When Ga5Al2 in P4/mbm is calculated with r²SCAN, the bulk modulus is 65 GPa. When Fe2Ni3Pd3 in Pmmm is calculated with r²SCAN, the magnetisation is 1.15 T and the spin polarisation at Fermi level is -54 %. We ran r²SCAN on BeSnN2 in Pna21 (at 300 K) and found that its cubic forces at classical thermal displacements percent of harmonic is 13, its four phonon percent of heat carrying phonons scattering is 1 and its tunnelling percent of conductivity is 1. We ran r²SCAN on La3ZnSn3 in C2/m and found that its electrons per atom (filled shells, Sn 5s) is 1.4, its band centre from the Fermi level (filled shells, Sn 5s) is -7.35 eV, its electrons per atom (filled shells, Sn 5p) is 2.9 and its band centre from the Fermi level (filled shells, Sn 5p) is -2.10 eV. When Hf2VAuN in P4/mmm is calculated with r²SCAN, the quadrupole coupling size (V) is 10.6 MHz, the highest NQR line (V) is 2.28 MHz, the field gradient Vzz (N) is 0.24 ×10²¹ V/m², the field gradient's asymmetry (N) is 0.00, the quadrupole coupling size (N) is 0.118 MHz and the highest NQR line (N) is 0.088 MHz. When Cu3Al in Pnma is calculated with r²SCAN, the permittivity at 633 nm (ε1) is -16 and the permittivity at 633 nm (ε2) is 7.8. We ran r2SCAN+U on CsPbMoF6 in Imma and found that its nearest neighbours (Mo–F) is 2.05 Å, its nearest neighbours (Pb–F) is 2.40 Å and its nearest neighbours (Cs–F) is 3.11 Å. When CaInBr3 in Cmcm is calculated with r2SCAN+rVV10, the quadrupole coupling size (In) is 29.3 MHz and the highest NQR line (In) is 4.46 MHz.